DFT results

Crystal & Symmetry & Method & Result \\
\hline
Ag-Zn-Sn compound Ag$_{8}$Zn$_{2}$Sn & P2/m, monoclinic & DFT-r2SCAN & ΔE$_{hull}$ 76 meV/atom; cohesive energy (E$_{coh}$) 2.60 eV per atom; density of states at the Fermi energy 0.27 per eV per atom; bare Sommerfeld coefficient 7.0 mJ/(mol K²); volumetric mass density 9.30 g/cm^3; formation energy per atom including spin-orbit coupling 0.056 eV per atom \\
ordered Ba$_{0.5}$Ca$_{0.5}$PdP & P-3m1, trigonal & DFT-r2SCAN & ΔE$_{hull}$ 29 meV/atom; cohesive energy (E$_{coh}$) 4.27 eV per atom; density of states at the Fermi energy 0.58 per eV per atom; bare Sommerfeld coefficient 4.08 mJ/(mol K²); volumetric mass density 5.68 g/cm^3 \\
Y5PdIn4 & P4/mmm & DFT-r2SCAN & ΔE$_{hull}$ 46 meV/atom; cohesive energy (E$_{coh}$) 4.10 eV per atom; density of states at the Fermi energy 0.54 per eV per atom; bare Sommerfeld coefficient 12.8 mJ/(mol K²); volumetric mass density 6.59 g/cm^3 \\
Ba3SrCu4 & P3m1 & r²SCAN+rVV10 & ΔE$_{hull}$ 6 meV/atom; cohesive energy (E$_{coh}$) 3.16 eV per atom; density of states at the Fermi energy 0.52 per eV per atom; bare Sommerfeld coefficient 9.68 mJ/(mol K²); volumetric mass density 4.65 g/cm^3 \\